SrCaO2 in R-3m; r²SCAN with spin–orbit coupling; valence-band split-off energy: 0.051 eV; SOC-induced valence-band spin splitting: 0.00 meV; linear-in-k valence-band spin-splitting parameter: 0.00 eV Å; spin splitting Δ<sub>CB</sub>: 0.00 meV; k-linear conduction-band spin-splitting coefficient: 0.00 eV Å
amorphous Fe68Si18B14; DFT (r2SCAN) (remark: a learned potential made the glass); ρ: 6.80 g/cm³
orthorhombic PdNO<sub>2</sub>F<sub>6</sub> in Cmmm, orthorhombic, at a pressure of 1.5 GPa; HLE17; net magnetization: 0.1 μ_B/atom
tetragonal Sr<sub>2</sub>AcCoO<sub>5</sub> in I4/mcm, tetragonal; r²SCAN+U; net magnetization: 0.0 μ_B/atom